Calculated properties

At the r2SCAN+rVV10 level, ZnBe2S3 in Fdd2 shows a magnetic moment of 0.00 μB per formula unit.
At the r2SCANh level, Ca23HgSn4O32 in Cmmm shows a magnetic moment per formula unit of 0.00 μB.
At the r2SCAN+rVV10 level, Ca2P2S6 in P21/c shows a magnetic moment per formula unit of 0.00 μB.
At the r2SCAN+U level, Ta2VO6 in P4_2/mnm shows a total magnetic moment of 0.00 μB per formula unit.
At the r2SCAN+U+rVV10 level, Ge2MoF8 in P-1 shows a total spin moment of 2.00 μB/formula unit.
At the r2SCAN+rVV10 level, CsTiBr4 in Cmcm shows a net magnetic moment of 0.00 μB per formula unit.
At the r2SCAN+U level, Mn5Ti(PO4)6 in P2_1 shows a magnetic moment of 0.00 μB per formula unit.
At the r2SCAN+rVV10 level, BiTiSbO6 in P312 shows a magnetic moment per formula unit of 0.00 μB.
At the r²SCAN level, TiFeNiRh in Pmmm shows a total spin moment per formula unit of 2.74 μB.
According to HSE, LuHfTaO6 in Pc has a net moment per formula unit of 0.00 μB.
At the r²SCAN level, LuScIr2 in Fm-3m shows a total magnetic moment of 0.00 μB per formula unit.
At the r²SCAN level, V2MnRu in Fm-3m shows a net magnetic moment of 0.03 μB/formula unit.
According to r2SCAN+rVV10, TlFeTe2 in I-42d has a total spin moment of 0.00 μB/formula unit.
According to r²SCAN, IrMn in Cmmm (remark: not the ground state) has a total spin moment of 4.20 μB per formula unit.
At the WC level, MnPt7 in R-3m shows a magnetic moment of 0.00 μB per formula unit.
At the SOGGA level, C20H16Br4FeS8Se8 in P-1 (remark: another spin order may be lower) shows a magnetic moment per formula unit of 4.71 μB.
According to r2SCAN+U, NiMn2Cl6 in P-1 has a magnetic moment of 10.00 μB per formula unit.
According to r²SCAN, La3InTe6 in Pnnm has a net magnetic moment of 0.00 μB per formula unit.
According to r2SCAN+rVV10, MgPaBr6 in C2/m has a magnetic moment of 1.00 μB per formula unit.
According to r²SCAN, Mg2Zn22S23 in Pm has a magnetic moment of 0.00 μB per formula unit.
According to r2SCAN+rVV10, CaSbO2Cl in P21/m has a total magnetic moment per formula unit of 0.00 μB.
According to r²SCAN, Ca4ZnO5 in R-3m has a net magnetisation per formula unit of 0.00 μ_B.
At the GGA-PBEsol level, CoCu in P63/mmc (remark: another spin order may be lower) shows a net magnetic moment of 1.66 μB per formula unit.
According to r²SCAN, Ba4CuInBi4 in Cm has a total magnetic moment of 0.00 μB per formula unit.